Computed values

Formula  Space group  System  Theory  Result
In₂Sc₂LaN₅  Imm2, No. 44  -  PET-OMat-S (machine-learned potential)  lowest Γ-point phonon frequency excluding acoustic modes (imaginary reported as negative) -142.0 cm^-1
BiNiIn₂AgSb  C2, No. 5  at a pressure of 8 GPa  MACE-MPA-0 (machine-learned potential)  lowest Γ-point phonon frequency excluding acoustic modes (imaginary reported as negative) 32.80 cm^-1
PtTa₅  Cmmm, No. 65  -  DFT (r2SCAN)  lowest Γ-point phonon frequency excluding acoustic modes (imaginary reported as negative) 101.8 cm^-1
InLaN  P4/nmm, No. 129  -  MACE-MPA-0 (machine-learned potential)  lowest Γ-point phonon frequency excluding acoustic modes (imaginary reported as negative) 18.64 cm^-1
Mg2SeTe  P3m1  at 3 GPa  DFT (r2SCAN)  lowest Γ-point phonon frequency excluding acoustic modes (imaginary reported as negative) 45.45 cm^-1; mean κ_lat (T = 300 K) 9.047 W/m-K; κ_L perpendicular to c at 300 K 9.548 W/m-K; lattice contribution to the c-axis thermal conductivity at 300 K 8.046 W/m-K; directionally averaged lattice thermal conductivity at 300 K without isotope scattering 9.488 W/m-K
PtFeTa₃  Cmme, No. 67  -  MACE-MPA-0 (machine-learned potential)  lowest Γ-point phonon frequency excluding acoustic modes (imaginary reported as negative) 42.74 cm^-1
TaAlSn₂O₆  R3̄, No. 148  -  MACE-MPA-0 (machine-learned potential)  lowest Γ-point phonon frequency excluding acoustic modes (imaginary reported as negative) -81.77 cm^-1
GaIn₂Ca₃  Cmmm, No. 65  -  DFT (PBEsol)  lowest Γ-point phonon frequency excluding acoustic modes (imaginary reported as negative) 28.92 cm^-1